barium lanthanum silver telluride (BaLaAgTe$_{3}$) (No. 11) was studied in r²SCAN+rVV10, where its bulk over shear modulus equals 1.90, its longitudinal sound speed equals 3.16 km/s, its transverse sound speed equals 1.75 km/s, its mean sound speed equals 1.95 km/s, its Debye temperature equals 177 K and its minimum lattice thermal conductivity equals 0.34 W/(m K).
the Y-Ir-Ag compound Y$_{8}$IrAg$_{2}$ (No. 12) was studied in DFT-r2SCAN (remark: metallic, and in good metals electrons carry most of the heat), where its bulk over shear modulus equals 2.41, its longitudinal sound speed equals 3.80 km/s, its transverse sound speed equals 1.97 km/s, its mean sound speed equals 2.20 km/s, its Debye temperature equals 218 K and its minimum lattice thermal conductivity equals 0.48 W/(m K).
the Mg-Pd-Cu compound Mg$_{4}$PdCu$_{2}$ (No. 166) was studied in DFT-r2SCAN (remark: metallic, and in good metals electrons carry most of the heat), where its bulk over shear modulus equals 2.14, its longitudinal sound speed equals 4.85 km/s, its transverse sound speed equals 2.61 km/s, its mean sound speed equals 2.91 km/s, its Debye temperature equals 336 K and its minimum lattice thermal conductivity equals 0.84 W/(m K).
titanium tin selenide (TiSnSe$_{4}$) (No. 12) was studied in r²SCAN+rVV10 (remark: metallic, and in good metals electrons carry most of the heat), where its bulk over shear modulus equals 1.96, its longitudinal sound speed equals 3.23 km/s, its transverse sound speed equals 1.78 km/s, its mean sound speed equals 1.99 km/s, its Debye temperature equals 204 K and its minimum lattice thermal conductivity equals 0.45 W/(m K).
the La-Mn-Ir compound LaMn$_{2}$Ir$_{3}$ (No. 191) was studied in DFT-r2SCAN (remark: metallic, and in good metals electrons carry most of the heat), where its bulk over shear modulus equals 2.15, its longitudinal sound speed equals 4.58 km/s, its transverse sound speed equals 2.45 km/s, its mean sound speed equals 2.74 km/s, its Debye temperature equals 314 K and its minimum lattice thermal conductivity equals 0.78 W/(m K).
barium strontium silver oxide (Ba$_{2}$SrAg$_{3}$O$_{6}$) (No. 123) was studied in DFT-r2SCAN (remark: metallic, and in good metals electrons carry most of the heat), where its bulk over shear modulus equals 2.65, its longitudinal sound speed equals 4.41 km/s, its transverse sound speed equals 2.21 km/s, its mean sound speed equals 2.48 km/s, its Debye temperature equals 285 K and its minimum lattice thermal conductivity equals 0.73 W/(m K).
Within DFT-r2SCAN, the Nb-Fe-Co compound Nb$_{6}$FeCo (No. 200) (remark: metallic, and in good metals electrons carry most of the heat) is found to have a bulk over shear modulus of 2.31, a longitudinal sound speed of 5.78 km/s, a transverse sound speed of 3.03 km/s, a mean sound speed of 3.39 km/s, a Debye temperature of 396 K and a minimum lattice thermal conductivity of 1.0 W/(m K).
barium scandium bismuth oxide (BaSc$_{2}$Bi$_{2}$O) (No. 123) was studied in r²SCAN+rVV10 (remark: metallic, and in good metals electrons carry most of the heat), where its bulk over shear modulus equals 1.60, its longitudinal sound speed equals 3.90 km/s, its transverse sound speed equals 2.27 km/s, its mean sound speed equals 2.52 km/s, its Debye temperature equals 254 K and its minimum lattice thermal conductivity equals 0.54 W/(m K).